{"compound": "Au2HgSiS3Se", "space_group": "Cm", "method": "DFT-PBEsol", "calculated band-gap energy [eV]": 0.25}
{"compound": "Si2CN4", "space_group": "Aea2", "system": "-1% biaxial strain in the (001) plane", "method": "EV93", "calculated band-gap energy [eV]": 4.79}
{"compound": "PrSc3S6", "space_group": "P21/m", "method": "DFT-r2SCAN", "remark": "4f levels left out", "calculated band-gap energy [eV]": 0.93}
{"compound": "HfCuSn", "space_group": "P63/mmc", "method": "DFT-HSE06", "calculated band-gap energy [eV]": 0.00}
{"compound": "Ba3Ti2O7", "space_group": "I4/mmm", "method": "DFT-HSE06", "calculated band-gap energy [eV]": 3.39}
{"compound": "CuGaCl4", "space_group": "P-42c", "method": "DFT-HSE06", "calculated band-gap energy [eV]": 3.81}
{"compound": "K3BaBi4MnFe7O20", "space_group": "Pmm2", "method": "DFT-r2SCAN", "calculated band-gap energy [eV]": 0.07}
{"compound": "C4O6", "space_group": "P21/c", "system": "at 4 GPa", "method": "HSE06+D3(BJ)", "calculated band-gap energy [eV]": 5.35}
{"compound": "AlRuGa", "space_group": "Cmcm", "method": "HSEsol", "remark": "doubtful", "calculated band-gap energy [eV]": 0.32}
{"compound": "Fe2CoPt3", "space_group": "P2/m", "method": "DFT-PBEsol", "calculated band-gap energy [eV]": 0.00}
{"compound": "Ba2GaTe", "space_group": "Cmcm", "method": "DFT-HSE06", "calculated band-gap energy [eV]": 0.14}
{"compound": "Ba2V3F10", "space_group": "C2/m", "method": "DFT-HSE06", "calculated band-gap energy [eV]": 3.95}
{"compound": "Mg3V7Si5O20", "space_group": "C2/m", "method": "r²SCAN+U", "calculated band-gap energy [eV]": 2.46}
{"compound": "SnVO(PO4)", "space_group": "P-1", "method": "DFT-HSE06", "calculated band-gap energy [eV]": 2.27}
{"compound": "Na4BeF6", "space_group": "Cc", "method": "DFT-r2SCAN", "calculated band-gap energy [eV]": 6.72}
{"compound": "Rb2SBr6", "space_group": "Fm-3m", "method": "DD-r²SCANH", "calculated band-gap energy [eV]": 3.04}
{"compound": "RbZn4P3", "space_group": "R-3m", "method": "DFT-HSE06", "calculated band-gap energy [eV]": 1.18}
{"compound": "SrB2SiS6", "space_group": "P1", "method": "DSH", "calculated band-gap energy [eV]": 4.33}
{"compound": "La3In3AlGe2", "space_group": "P-62m", "method": "DFT-r2SCAN", "calculated band-gap energy [eV]": 0.00}
{"compound": "half-Heusler ZrPdGe", "method": "DFT-HSE06", "calculated band-gap energy [eV]": 0.88}
{"compound": "AlInGaBAs4", "space_group": "Pm", "method": "DFT-HSE06", "calculated band-gap energy [eV]": 0.93}
{"compound": "Au2GeTe2", "space_group": "P21/c", "method": "r²SCAN+rVV10", "calculated band-gap energy [eV]": 0.42}
{"compound": "hexagonal Ni3N", "method": "vdW-DF-cx", "calculated band-gap energy [eV]": 0.00}
{"compound": "Sb8Te3", "space_group": "R-3m", "method": "DFT-HSE06", "calculated band-gap energy [eV]": 0.00}
{"compound": "YPd", "space_group": "Pm-3m", "method": "DFT-r2SCAN", "calculated band-gap energy [eV]": 0.00}
{"compound": "YAsO", "space_group": "Imm2", "method": "DFT-HSE06", "calculated band-gap energy [eV]": 0.00}
{"compound": "Cd2Hg2SSe3", "space_group": "R3m", "method": "DFT-PBEsol", "calculated band-gap energy [eV]": 0.00}
{"compound": "SrAs2O6", "space_group": "C2/m", "system": "on the lattice of SrV2O6", "method": "DSH", "calculated band-gap energy [eV]": 5.29}
{"compound": "Zn2SeTe", "space_group": "R3m", "system": "+2% biaxial strain in the (0001) plane", "method": "r²SCAN0", "calculated band-gap energy [eV]": 2.45, "measured": "unstrained ZnSe0.5Te0.5 (alloy, F-43m): band gap 2.12 eV"}
{"compound": "In4PSb3", "space_group": "R3m", "system": "-1.5% uniaxial strain along [0001]", "method": "DFT-PBEsol", "calculated band-gap energy [eV]": 0.00}
{"compound": "BiAlO3", "space_group": "P21/c", "method": "DFT-HSE06", "calculated band-gap energy [eV]": 4.15}
{"compound": "Cs2UO4", "space_group": "I4/mmm", "method": "PBE0+SOC", "calculated band-gap energy [eV]": 3.80}